Within r2SCAN, ScPt on Ge(001) is found to have an interface energy E_int of 0.55 J/m^2.
Within r2SCAN, the interface between ReSi and Si (110), with interfacial Sc is found to have an interface energy E_int of 0.79 J/m^2.
the interface between TiN and GaN (000-1) was studied in r2SCAN, where its interface energy E_int equals 1.14 J/m^2.
Within r2SCAN, the interface between ZrNi and α-Ga2O3 (11-20) is found to have an interface energy E_int of -5.21 J/m^2.
the interface between TaNi2Ga and diamond (110) was studied in r2SCAN, where its interface energy E_int equals 3.63 J/m^2.
the interface between CaSi and Si (100), with interfacial S was studied in r2SCAN, where its interface energy E_int equals 0.25 J/m^2.
the interface between OsO2 and Ge (111) was studied in r2SCAN, where its interface energy E_int equals -1.58 J/m^2.
Within r2SCAN, the interface between CrPt3 and β-Ga2O3 (100) is found to have an interface energy E_int of 2.29 J/m^2.
the interface between ZrMo2 and ZnO (10-10) was studied in r2SCAN, where its interface energy E_int equals -1.81 J/m^2.
the interface between Cd and Si (111) was studied in r2SCAN, where its interface energy E_int equals 0.78 J/m^2.
ZrZn on α-Ga2O3(0001) was studied in r2SCAN, where its interface energy E_int equals -3.04 J/m^2.
Within r2SCAN, the interface between NbZn3 and AlN (000-1) is found to have an interface energy E_int of 1.93 J/m^2.
CaSi on Ga2AsSb(110) was studied in r2SCAN, where its interface energy E_int equals -0.10 J/m^2.
the interface between Sb and CdZnTe2 (001) was studied in r2SCAN, where its interface energy E_int equals 0.62 J/m^2.
the interface between HfSi and SiGe (100) was studied in r2SCAN, where its interface energy E_int equals 1.69 J/m^2.
Within r2SCAN, the interface between Mo and AlSb (001) is found to have an interface energy E_int of 1.02 J/m^2.